La3RhGa3Si2 [P-62m]
functional: r2SCAN
electrons per atom (filled shells, La 5d): 2.2
band centre from the Fermi level (filled shells, La 5d): -2.56 eV
electrons per atom (filled shells, La 4f): 0.2
band centre from the Fermi level (filled shells, La 4f): -1.89 eV
electrons per atom (filled shells, Rh 4d): 8.2
band centre from the Fermi level (filled shells, Rh 4d): -2.64 eV

francium copper hydride (Fr$_{2}$CuH$_{3}$) [C2/c]
functional: r2SCAN
electrons per atom (filled shells, Cu 3d): 9.8
band centre from the valence band top (filled shells, Cu 3d): -1.33 eV
electrons per atom (filled shells, H 1s): 1.5
band centre from the valence band top (filled shells, H 1s): -2.50 eV

Pd2Pt3Al3 [Immm]
functional: r2SCAN
electrons per atom (filled shells, Pd 4d): 9.3
band centre from the Fermi level (filled shells, Pd 4d): -2.99 eV
electrons per atom (filled shells, Pt 5d): 9.1
band centre from the Fermi level (filled shells, Pt 5d): -3.91 eV
electrons per atom (filled shells, Al 3p): 2.1
band centre from the Fermi level (filled shells, Al 3p): -4.74 eV

Pu(TeO$_{3}$)$_{2}$ [P2$_{1}$/c]
functional: r2SCAN+U
electrons per atom (filled shells, Te 5p): 1.9
band centre from the valence band top (filled shells, Te 5p): -4.18 eV
electrons per atom (filled shells, O 2p): 4.9
band centre from the valence band top (filled shells, O 2p): -2.64 eV

tin bismuth antimonide (Sn$_{4}$BiSb$_{5}$) [I4/mmm]
functional: r2SCAN+rVV10
electrons per atom (filled shells, Bi 6p): 3.0
band centre from the Fermi level (filled shells, Bi 6p): -3.47 eV
electrons per atom (filled shells, Sb 5s): 1.7
band centre from the Fermi level (filled shells, Sb 5s): -9.10 eV
electrons per atom (filled shells, Sb 5p): 3.3
band centre from the Fermi level (filled shells, Sb 5p): -2.85 eV

BaTeO$_{3}$ [Pnma]
functional: r2SCAN
electrons per atom (filled shells, Ba 5p): 5.9
band centre from the valence band top (filled shells, Ba 5p): -10.66 eV
electrons per atom (filled shells, Te 5s): 1.3
band centre from the valence band top (filled shells, Te 5s): -7.92 eV
electrons per atom (filled shells, Te 5p): 2.0
band centre from the valence band top (filled shells, Te 5p): -3.88 eV

RuPd$_{3}$In$_{4}$ intermetallic [P4/mmm]
functional: r2SCAN
electrons per atom (filled shells, In 5p): 2.0
band centre from the Fermi level (filled shells, In 5p): -3.90 eV

cadmium protactinium neptunium oxide (Cd$_{2}$PaNpO$_{8}$) [Cmmm]
functional: r2SCAN
electrons per atom (filled shells, Cd 4d): 9.9
band centre from the valence band top (filled shells, Cd 4d): -6.39 eV
electrons per atom (filled shells, Pa 6d): 1.5
band centre from the valence band top (filled shells, Pa 6d): -3.01 eV
electrons per atom (filled shells, Pa 5f): 1.6
band centre from the valence band top (filled shells, Pa 5f): -1.55 eV

hafnium zinc germanide (Hf$_{4}$ZnGe) [P4/mcc]
functional: r2SCAN
electrons per atom (filled shells, Hf 5d): 3.1
band centre from the Fermi level (filled shells, Hf 5d): -1.44 eV
electrons per atom (filled shells, Zn 3d): 9.9
band centre from the Fermi level (filled shells, Zn 3d): -7.19 eV
electrons per atom (filled shells, Ge 4s): 1.3
band centre from the Fermi level (filled shells, Ge 4s): -9.09 eV

Pr2Ir3Ge5 [Ibam]
functional: r2SCAN
electrons per atom (filled shells, Ge 4p): 2.7
band centre from the Fermi level (filled shells, Ge 4p): -3.81 eV

La$_{2}$Ni$_{7}$Al$_{3}$ intermetallic [P2/m]
functional: r2SCAN
electrons per atom (filled shells, La 5d): 2.5
band centre from the Fermi level (filled shells, La 5d): -2.68 eV
electrons per atom (filled shells, La 4f): 0.2
band centre from the Fermi level (filled shells, La 4f): -1.87 eV
electrons per atom (filled shells, Ni 3d): 8.9
band centre from the Fermi level (filled shells, Ni 3d): -1.84 eV

Fr2ZrI6 [Fm-3m]
functional: r2SCAN+rVV10
electrons per atom (filled shells, Zr 4d): 2.6
electrons per atom (filled shells, I 5p): 5.4
band centre from the valence band top (filled shells, I 5p): -1.42 eV

BaIrZnAl$_{2}$ intermetallic [P4/mmm]
functional: r2SCAN
electrons per atom (filled shells, Ba 5p): 5.9
band centre from the Fermi level (filled shells, Ba 5p): -14.08 eV
electrons per atom (filled shells, Ir 5d): 8.3
band centre from the Fermi level (filled shells, Ir 5d): -3.72 eV
electrons per atom (filled shells, Zn 3d): 10
band centre from the Fermi level (filled shells, Zn 3d): -7.42 eV

barium cerium thorium nitride (Ba$_{3}$CeTh$_{2}$N$_{6}$) [C2/m]
functional: r2SCAN
electrons per atom (filled shells, Ba 5p): 5.9
band centre from the valence band top (filled shells, Ba 5p): -12.83 eV
electrons per atom (filled shells, Ce 5d): 1.8
band centre from the valence band top (filled shells, Ce 5d): -1.91 eV
electrons per atom (filled shells, Ce 4f): 0.9
band centre from the valence band top (filled shells, Ce 4f): -0.94 eV

Cs$_{2}$MgI$_{3}$Br [Immm]
functional: r2SCAN+rVV10
electrons per atom (filled shells, Cs 5p): 6.0
band centre from the valence band top (filled shells, Cs 5p): -6.98 eV
electrons per atom (filled shells, I 5p): 5.7
band centre from the valence band top (filled shells, I 5p): -0.87 eV
electrons per atom (filled shells, Br 4p): 5.8
band centre from the valence band top (filled shells, Br 4p): -1.70 eV

C$_{13}$H$_{16}$ClCuN$_{3}$O$_{3}$ [P$\bar{1}$]
functional: r2SCAN+rVV10
electrons per atom (filled shells, C 2p): 2.7
band centre from the valence band top (filled shells, C 2p): -5.17 eV
electrons per atom (filled shells, O 2p): 4.8
band centre from the valence band top (filled shells, O 2p): -3.80 eV
electrons per atom (filled shells, Cl 3p): 5.7
band centre from the valence band top (filled shells, Cl 3p): -1.45 eV